Calculated properties

* Cs(BF<sub>4</sub>)<sub>2</sub> (#12): r²SCAN electron effective mass m<sub>n</sub>* (density of states) 25 m₀, conduction band effective density of states N<sub>c</sub> at room temperature 3.1e+21 cm^-3, hole eff. mass 20 m₀, valence band DOS mass 11 m₀, N<sub>V</sub> (300 K) 9.4e+20 cm^-3, energy separation to the next valence band of the same spin 0.00 eV
* BaPt<sub>3</sub> (#166): r²SCAN imaginary part of the interband dielectric function at 3 eV 6.7, imaginary part of the interband dielectric function at 5 eV 5.4
* Sr<sub>4</sub>Ru<sub>6</sub>O<sub>18</sub>Cl (#197): r²SCAN G 42.7 GPa, Young's modulus 111 GPa, Poisson's coefficient ν 0.30, crystallographic density D<sub>x</sub> 5.35 g/cm3, bulk modulus 90.4 GPa, universal anisotropy 0.48
* FeRh<sub>2</sub>In (#123), -1.5% uniaxial strain along [100]: HSE magnetization M 1.28 μ_B/atom
* MoIrCu<sub>4</sub> (#216): mBEEF DOS within ~0.2 eV of E<sub>F</sub> 0.688 states/eV per atom
* Mn6Zn2CN (P4/mmm): r2SCAN with spin-orbit coupling, self-consistent self-consistent r2SCAN magnetocrystalline anisotropy constant K -1.01 MJ/m³, magnetocrystalline anisotropy energy per magnetic site in r2SCAN with self-consistent spin-orbit coupling -0.132 meV
* ordered K<sub>0.25</sub>Na<sub>0.75</sub>CdF<sub>3</sub> (#204): r²SCAN electron effective mass m<sub>n</sub>* (density of states) 0.51 m₀, conduction band effective density of states N<sub>c</sub> at room temperature 9.1e+18 cm^-3, E<sub>CB2</sub> − E<sub>CB1</sub> 3.78 eV, hole eff. mass 1.7 m₀, valence band DOS mass 6.4 m₀, N<sub>V</sub> (300 K) 4e+20 cm^-3
* PrFeGe<sub>3</sub> (#107): r²SCAN N(E<sub>F</sub>) 0.30 per eV per atom